Within r2SCAN + SOC, n-type carriers in CsPbCO3F in No. 187 is found to have a Seebeck coefficient at 300 K (doping 1e+18 per cm³) of -532 μV/K, a Seebeck coefficient at 300 K (doping 1e+19 per cm³) of -336 μV/K, a Seebeck coefficient at 300 K (doping 1e+20 per cm³) of -156 μV/K and a Seebeck coefficient at 300 K (doping 1e+21 per cm³) of -50 μV/K.
Within HSE06 + SOC, n-type carriers in In2AgAsS2 in No. 119 is found to have a Seebeck coefficient at 300 K (doping 1e+18 per cm³) of -208 μV/K, a Seebeck coefficient at 300 K (doping 1e+19 per cm³) of -71 μV/K and a Seebeck coefficient at 300 K (doping 1e+20 per cm³) of -22 μV/K.
Within HSE06 + SOC, p-type conduction in TiGeO4 in No. 14 is found to have a Seebeck coefficient at 300 K (doping 1e+18 per cm³) of 554 μV/K, a Seebeck coefficient at 300 K (doping 1e+19 per cm³) of 357 μV/K, a Seebeck coefficient at 300 K (doping 1e+20 per cm³) of 172 μV/K and a Seebeck coefficient at 300 K (doping 1e+21 per cm³) of 48 μV/K.
Holes in ZrSnO3 in R-3 was studied in r2SCAN + SOC, where its Seebeck coefficient at 300 K (doping 1e+18 per cm³) equals 427 μV/K, its Seebeck coefficient at 300 K (doping 1e+19 per cm³) equals 235 μV/K, its Seebeck coefficient at 300 K (doping 1e+20 per cm³) equals 82 μV/K and its Seebeck coefficient at 300 K (doping 1e+21 per cm³) equals 19 μV/K.
P-type conduction in TiHfO4 in No. 18 was studied in r2SCAN + SOC, where its Seebeck coefficient at 300 K (doping 1e+18 per cm³) equals 678 μV/K, its Seebeck coefficient at 300 K (doping 1e+19 per cm³) equals 482 μV/K, its Seebeck coefficient at 300 K (doping 1e+20 per cm³) equals 296 μV/K and its Seebeck coefficient at 300 K (doping 1e+21 per cm³) equals 149 μV/K.
P-type conduction in AlGa7O12 in No. 2 was studied in r2SCAN + SOC, where its Seebeck coefficient at 300 K (doping 1e+18 per cm³) equals 723 μV/K, its Seebeck coefficient at 300 K (doping 1e+19 per cm³) equals 525 μV/K, its Seebeck coefficient at 300 K (doping 1e+20 per cm³) equals 328 μV/K and its Seebeck coefficient at 300 K (doping 1e+21 per cm³) equals 145 μV/K.
Within r2SCAN + SOC, p-type conduction in Hg4TeS3 in No. 31 (remark: The undoped crystal's own electrons and holes change the coefficient by 10 μV/K or more up to 10¹⁹ per cm³ at 300 K, up to 10²⁰ at 600 K and up to 10²⁰ at 900 K, and the second set's often at heavier doping and lower temperature too. Those values, of which some even have their sign reversed, hang on the gap, and on giving electrons and holes the same relaxation time. r2SCAN usually makes a gap too narrow) is found to have a Seebeck coefficient at 300 K (doping 1e+18 per cm³) of -64 μV/K, a Seebeck coefficient at 300 K (doping 1e+19 per cm³) of 93 μV/K, a Seebeck coefficient at 300 K (doping 1e+20 per cm³) of 133 μV/K and a Seebeck coefficient at 300 K (doping 1e+21 per cm³) of 51 μV/K.
Within r2SCAN + SOC, p-type conduction in Ag2GeP2 in No. 122 (remark: The undoped crystal's own electrons and holes change the coefficient by 10 μV/K or more up to 10¹⁹ per cm³ at 300 K, up to 10¹⁹ at 600 K and up to 10²⁰ at 900 K, and the second set's often at heavier doping and lower temperature too. Those values, of which some even have their sign reversed, hang on the overlap, and on giving electrons and holes the same relaxation time. r2SCAN can close a real gap. HSE06 gives these bands a gap of 0.19 eV) is found to have a Seebeck coefficient at 300 K (doping 1e+18 per cm³) of 6 μV/K, a Seebeck coefficient at 300 K (doping 1e+19 per cm³) of 60 μV/K and a Seebeck coefficient at 300 K (doping 1e+20 per cm³) of 35 μV/K.
Electrons in Cu2SnS3 in Cmc21 was studied in r2SCAN + SOC (remark: The undoped crystal's own electrons and holes change the coefficient by 10 μV/K or more up to 10¹⁸ per cm³ at 300 K, up to 10¹⁹ at 600 K and up to 10²⁰ at 900 K, and the second set's often at heavier doping and lower temperature too. Those values hang on the gap, and on giving electrons and holes the same relaxation time. r2SCAN usually makes a gap too narrow. HSE06 gives these bands a gap of 0.70 eV), where its Seebeck coefficient at 300 K (doping 1e+18 per cm³) equals -94 μV/K, its Seebeck coefficient at 300 K (doping 1e+19 per cm³) equals -64 μV/K and its Seebeck coefficient at 300 K (doping 1e+20 per cm³) equals -35 μV/K.
Within HSE06 + SOC, p-type conduction in MgCu2Se2 in No. 166 is found to have a Seebeck coefficient at 300 K (doping 1e+18 per cm³) of 485 μV/K, a Seebeck coefficient at 300 K (doping 1e+19 per cm³) of 306 μV/K, a Seebeck coefficient at 300 K (doping 1e+20 per cm³) of 188 μV/K and a Seebeck coefficient at 300 K (doping 1e+21 per cm³) of 70 μV/K.
Within r2SCAN + SOC, p-type conduction in V2O11Se2 in No. 15 is found to have a Seebeck coefficient at 300 K (doping 1e+18 per cm³) of 722 μV/K, a Seebeck coefficient at 300 K (doping 1e+19 per cm³) of 524 μV/K, a Seebeck coefficient at 300 K (doping 1e+20 per cm³) of 326 μV/K and a Seebeck coefficient at 300 K (doping 1e+21 per cm³) of 130 μV/K.
N-type carriers in La3ONSe2 in No. 12 was studied in r2SCAN + SOC, where its Seebeck coefficient at 300 K (doping 1e+18 per cm³) equals -510 μV/K, its Seebeck coefficient at 300 K (doping 1e+19 per cm³) equals -314 μV/K, its Seebeck coefficient at 300 K (doping 1e+20 per cm³) equals -145 μV/K and its Seebeck coefficient at 300 K (doping 1e+21 per cm³) equals -65 μV/K.
P-type conduction in Ta2MgS4 in No. 44 was studied in HSE06 + SOC, where its Seebeck coefficient at 300 K (doping 1e+18 per cm³) equals 418 μV/K, its Seebeck coefficient at 300 K (doping 1e+19 per cm³) equals 226 μV/K, its Seebeck coefficient at 300 K (doping 1e+20 per cm³) equals 80 μV/K and its Seebeck coefficient at 300 K (doping 1e+21 per cm³) equals 29 μV/K.
N-type carriers in rhombohedral perovskite TiHgO3 in No. 167 was studied in HSE06 + SOC, where its Seebeck coefficient at 300 K (doping 1e+18 per cm³) equals -394 μV/K, its Seebeck coefficient at 300 K (doping 1e+19 per cm³) equals -205 μV/K and its Seebeck coefficient at 300 K (doping 1e+20 per cm³) equals -66 μV/K.
Within HSE06 + SOC, n-type carriers in CaZnC2O6 in No. 148 is found to have a Seebeck coefficient at 300 K (doping 1e+18 per cm³) of -504 μV/K, a Seebeck coefficient at 300 K (doping 1e+19 per cm³) of -308 μV/K, a Seebeck coefficient at 300 K (doping 1e+20 per cm³) of -131 μV/K and a Seebeck coefficient at 300 K (doping 1e+21 per cm³) of -33 μV/K.
Within r2SCAN + SOC, n-type carriers in ThNaKF6 in No. 147 (remark: The electrons are so heavy that they may hop rather than move in bands, which the calculation assumes) is found to have a Seebeck coefficient at 300 K (doping 1e+18 per cm³) of -770 μV/K, a Seebeck coefficient at 300 K (doping 1e+19 per cm³) of -572 μV/K, a Seebeck coefficient at 300 K (doping 1e+20 per cm³) of -373 μV/K and a Seebeck coefficient at 300 K (doping 1e+21 per cm³) of -171 μV/K.
N-type carriers in tetragonal Ru2Si3 was studied in HSE06 + SOC, where its Seebeck coefficient at 300 K (doping 1e+18 per cm³) equals -544 μV/K, its Seebeck coefficient at 300 K (doping 1e+19 per cm³) equals -347 μV/K, its Seebeck coefficient at 300 K (doping 1e+20 per cm³) equals -166 μV/K and its Seebeck coefficient at 300 K (doping 1e+21 per cm³) equals -65 μV/K.
Within HSE06 + SOC, holes in Ba2LaBiO6 in C2/m is found to have a Seebeck coefficient at 300 K (doping 1e+18 per cm³) of 665 μV/K, a Seebeck coefficient at 300 K (doping 1e+19 per cm³) of 468 μV/K, a Seebeck coefficient at 300 K (doping 1e+20 per cm³) of 280 μV/K and a Seebeck coefficient at 300 K (doping 1e+21 per cm³) of 119 μV/K.
Within r2SCAN + SOC, p-type conduction in K3B12H12I in No. 166 is found to have a Seebeck coefficient at 300 K (doping 1e+18 per cm³) of 703 μV/K, a Seebeck coefficient at 300 K (doping 1e+19 per cm³) of 505 μV/K, a Seebeck coefficient at 300 K (doping 1e+20 per cm³) of 307 μV/K and a Seebeck coefficient at 300 K (doping 1e+21 per cm³) of 109 μV/K.
Within HSE06 + SOC, n-type carriers in CuScSi in No. 62 is found to have a Seebeck coefficient at 300 K (doping 1e+18 per cm³) of 8 μV/K, a Seebeck coefficient at 300 K (doping 1e+19 per cm³) of 8 μV/K, a Seebeck coefficient at 300 K (doping 1e+20 per cm³) of 6 μV/K and a Seebeck coefficient at 300 K (doping 1e+21 per cm³) of -12 μV/K.
Within HSE06 + SOC, electrons in InB5O8(OH)2 in C2 is found to have a Seebeck coefficient at 300 K (doping 1e+18 per cm³) of -516 μV/K, a Seebeck coefficient at 300 K (doping 1e+19 per cm³) of -320 μV/K, a Seebeck coefficient at 300 K (doping 1e+20 per cm³) of -142 μV/K and a Seebeck coefficient at 300 K (doping 1e+21 per cm³) of -33 μV/K.
Within HSE06 + SOC, p-type conduction in ZnBa2O3 in No. 15 (remark: The holes are so heavy that they may hop rather than move in bands, which the calculation assumes) is found to have a Seebeck coefficient at 300 K (doping 1e+18 per cm³) of 755 μV/K, a Seebeck coefficient at 300 K (doping 1e+19 per cm³) of 556 μV/K, a Seebeck coefficient at 300 K (doping 1e+20 per cm³) of 359 μV/K and a Seebeck coefficient at 300 K (doping 1e+21 per cm³) of 169 μV/K.
Within r2SCAN + SOC, n-type carriers in TaYSr2O6 in No. 87 is found to have a Seebeck coefficient at 300 K (doping 1e+18 per cm³) of -553 μV/K, a Seebeck coefficient at 300 K (doping 1e+19 per cm³) of -360 μV/K, a Seebeck coefficient at 300 K (doping 1e+20 per cm³) of -198 μV/K and a Seebeck coefficient at 300 K (doping 1e+21 per cm³) of -77 μV/K.
P-type conduction in SnZn2SiAs4 in No. 82 was studied in HSE06 + SOC, where its Seebeck coefficient at 300 K (doping 1e+18 per cm³) equals 443 μV/K, its Seebeck coefficient at 300 K (doping 1e+19 per cm³) equals 258 μV/K, its Seebeck coefficient at 300 K (doping 1e+20 per cm³) equals 111 μV/K and its Seebeck coefficient at 300 K (doping 1e+21 per cm³) equals 41 μV/K.
N-type carriers in κ-AlF3 was studied in HSE06 + SOC, where its Seebeck coefficient at 300 K (doping 1e+18 per cm³) equals -422 μV/K, its Seebeck coefficient at 300 K (doping 1e+19 per cm³) equals -228 μV/K and its Seebeck coefficient at 300 K (doping 1e+20 per cm³) equals -71 μV/K.
N-type carriers in In2Ag2TeSe3 in No. 5 was studied in r2SCAN + SOC (remark: The undoped crystal's own electrons and holes change the coefficient by 10 μV/K or more up to 10¹⁸ per cm³ at 900 K, and the second set's often at heavier doping and lower temperature too. Those values hang on the gap, and on giving electrons and holes the same relaxation time. r2SCAN usually makes a gap too narrow. HSE06 gives these bands a gap of 0.85 eV), where its Seebeck coefficient at 300 K (doping 1e+18 per cm³) equals -161 μV/K and its Seebeck coefficient at 300 K (doping 1e+19 per cm³) equals -54 μV/K.
Within HSE06 + SOC, p-type conduction in Lu2CaO4 in No. 227 is found to have a Seebeck coefficient at 300 K (doping 1e+18 per cm³) of 760 μV/K, a Seebeck coefficient at 300 K (doping 1e+19 per cm³) of 562 μV/K and a Seebeck coefficient at 300 K (doping 1e+20 per cm³) of 365 μV/K.
Within r2SCAN + SOC, p-type conduction in PtLaSbO6 in No. 149 (remark: The holes are so heavy that they may hop rather than move in bands, which the calculation assumes) is found to have a Seebeck coefficient at 300 K (doping 1e+18 per cm³) of 782 μV/K, a Seebeck coefficient at 300 K (doping 1e+19 per cm³) of 584 μV/K, a Seebeck coefficient at 300 K (doping 1e+20 per cm³) of 386 μV/K and a Seebeck coefficient at 300 K (doping 1e+21 per cm³) of 197 μV/K.
Within HSE06 + SOC, electrons in RbSb2 in C2/m is found to have a Seebeck coefficient at 300 K (doping 1e+18 per cm³) of -444 μV/K, a Seebeck coefficient at 300 K (doping 1e+19 per cm³) of -266 μV/K, a Seebeck coefficient at 300 K (doping 1e+20 per cm³) of -134 μV/K and a Seebeck coefficient at 300 K (doping 1e+21 per cm³) of -48 μV/K.
Within HSE06 + SOC, n-type carriers in SrBa4Te5 in No. 166 is found to have a Seebeck coefficient at 300 K (doping 1e+18 per cm³) of -484 μV/K, a Seebeck coefficient at 300 K (doping 1e+19 per cm³) of -288 μV/K, a Seebeck coefficient at 300 K (doping 1e+20 per cm³) of -115 μV/K and a Seebeck coefficient at 300 K (doping 1e+21 per cm³) of -31 μV/K.
Electrons in Mg2Rh5BeB2 in P4/mbm was studied in r2SCAN + SOC (remark: The undoped crystal's own electrons and holes change the coefficient by 10 μV/K or more up to 10²¹ per cm³ at 300 K, up to 10²¹ at 600 K and up to 10²¹ at 900 K, and the second set's often at heavier doping and lower temperature too. Those values, of which some even have their sign reversed, hang on the overlap, and on giving electrons and holes the same relaxation time. r2SCAN can close a real gap), where its Seebeck coefficient at 300 K (doping 1e+18 per cm³) equals 1 μV/K, its Seebeck coefficient at 300 K (doping 1e+19 per cm³) equals 1 μV/K, its Seebeck coefficient at 300 K (doping 1e+20 per cm³) equals 1 μV/K and its Seebeck coefficient at 300 K (doping 1e+21 per cm³) equals 2 μV/K.
Within HSE06 + SOC, p-type conduction in BaSiO3 in No. 15 (remark: The holes are so heavy that they may hop rather than move in bands, which the calculation assumes) is found to have a Seebeck coefficient at 300 K (doping 1e+18 per cm³) of 722 μV/K, a Seebeck coefficient at 300 K (doping 1e+19 per cm³) of 524 μV/K and a Seebeck coefficient at 300 K (doping 1e+20 per cm³) of 324 μV/K.